Calculated properties

Formula & Symmetry & Functional & Remark & Magnetic moment [μB per formula unit] \\
\hline
Pt$_{2}$CoHf & P4/mmm & r2SCAN & - & 0.00 \\
PdCaAs & Pnma & r2SCAN & - & 0.00 \\
Ir$_{3}$Ru$_{3}$SrAs$_{4}$ & P-6m2 & PBE & - & 0.00 \\
GeSbAsSe$_{5}$ & C2/m & r²SCAN+rVV10 & - & 0.00 \\
AuRuTa$_{2}$ & P4/mmm & r2SCAN & - & 0.00 \\
TiCrBr$_{6}$ & P-31c & r²SCAN+rVV10 & - & 0.00 \\
CrBiO$_{3}$ & Fd-3m & r²SCAN+U & - & 2.24 \\
CuPt$_{4}$CoFe$_{2}$ & P4mm & r2SCAN & - & 9.79 \\
Sr2Au3In6 & P-62m & r2SCAN & - & 0.00 \\
VSrF$_{6}$ & R-3m & AM05+SOC & another spin order may be lower & 1.00 \\
Hf2CuGa5 & P4/mmm & r2SCAN & - & 0.00 \\
LaFeB & P4/nmm & r²SCAN+rVV10 & - & 0.00 \\
kieserite-type NiSeO$_{4}$·H$_{2}$O & - & r²SCAN+U+rVV10 & - & 0.00 \\
ScRuRhAl & F-43m & PBE & - & 0.00 \\
Mg4Ta3Au5 & P4/mmm & r2SCAN & - & 0.00 \\
NbHf$_{2}$Te$_{2}$ & I4/mmm & optB86b-vdW & - & 0.00 \\
MnHfSb$_{2}$ & P-3m1 & PBEsol & - & 3.26 \\
NiTeO$_{3}$ & Pnma & r2SCAN & - & 0.00 \\
Mn$_{5}$V$_{4}$O$_{12}$ & C2/c & PBEsol & - & 30.09 \\
ReWNb$_{2}$Se$_{8}$ & Pmm2 & r²SCAN+rVV10 & another spin order may be lower & 1.68 \\
ZrI$_{3}$ & P6$_{3}$/mcm & r²SCAN+rVV10 & - & 0.00 \\
Co$_{2}$TaAs$_{3}$ & P-6 & r²SCAN+rVV10 & the magnetic order is undecided & 0.00 \\
Pb$_{3}$BaNa & I4mm & r2SCAN & - & 0.00 \\
IrFeMn$_{2}$ & Fm-3m & PBEsol & another spin order may be lower & 7.01 \\
RuY$_{3}$Ge$_{2}$ & Pnma & PBEsol & - & 0.00 \\
Re$_{3}$Se$_{4}$Cl & P-1 & r²SCAN+rVV10 & - & 0.00 \\
Co$_{2}$FeMn & P4/mmm & PBEsol & - & 8.94 \\
Fe$_{9}$Mn$_{3}$B$_{2}$P$_{4}$ & P-62m & PBE & - & 25.04 \\
montroydite (HgO) & - & r2SCAN & - & 0.00 \\
NbBiBa$_{2}$O$_{6}$ & R-3 & r2SCAN & - & 0.00 \\
G-phase Ni$_{16}$Mg$_{6}$Si$_{7}$ & - & r2SCAN & - & 0.00 \\
ReCaB$_{3}$ & P2$_{1}$/m & r2SCAN & - & 0.00 \\